Simulation summary

| Formula | Symmetry | System | Functional | κ$_{L}$ along the c axis at room temperature from the phonon BTE with PBEsol [W m-1 K-1] |
|---|---|---|---|---|
| Be$_{18}$CuBSe$_{20}$ | P-42m | temperature: 300 | PBEsol | 26.33 |